PET-OMAD-S (machine-learned potential) predicts that NiBiSe (P2₁3, cubic) has a minimum optical phonon frequency ω_min at the Γ point (imaginary modes negative) of 62.15 cm-1, an average linear thermal expansion coefficient at 300 K of 12.10 10⁻⁶/K, a heat-capacity-weighted average of the mode Grüneisen parameters at 300 K of 1.671, a constant-pressure heat capacity (Cp) at 300 K of 73.23 J/(mol K) and an entropy (298.15 K) of 114.87 J/(mol K).
PET-OMAD-S (machine-learned potential) gives MgCd₂Se₃ (P3m1, trigonal) a minimum optical phonon frequency ω_min at the Γ point (imaginary modes negative) of 29.63 cm-1, an average linear thermal expansion coefficient at 300 K of 3.973 10⁻⁶/K, a heat-capacity-weighted average of the mode Grüneisen parameters at 300 K of 0.409, a constant-pressure heat capacity (Cp) at 300 K of 142.80 J/(mol K) and an entropy (298.15 K) of 243.18 J/(mol K).
PET-OMAD-S (machine-learned potential) gives TiS (titanium monosulfide) (P6̄m2, hexagonal) a minimum optical phonon frequency ω_min at the Γ point (imaginary modes negative) of 359.3 cm-1, an average linear thermal expansion coefficient at 300 K of 8.714 10⁻⁶/K, a linear thermal expansion coefficient perpendicular to the c axis at 300 K of 9.192 10⁻⁶/K, a linear expansion coefficient α∥c at 300 K of 7.758 10⁻⁶/K, a heat-capacity-weighted average of the mode Grüneisen parameters at 300 K of 1.486 and a constant-pressure heat capacity (Cp) at 300 K of 42.84 J/(mol K). In the lab, TiS (P63/mmc) shows a heat capacity of 48.1 J/(mol K) (298.15 K).
PET-OMAD-S (machine-learned potential) gives NbRu₂Ti (Fm3̄m, cubic) a minimum optical phonon frequency ω_min at the Γ point (imaginary modes negative) of 180.2 cm-1, an average linear thermal expansion coefficient at 300 K of 7.522 10⁻⁶/K, a heat-capacity-weighted average of the mode Grüneisen parameters at 300 K of 1.935, a constant-pressure heat capacity (Cp) at 300 K of 94.92 J/(mol K) and an entropy (298.15 K) of 124.56 J/(mol K).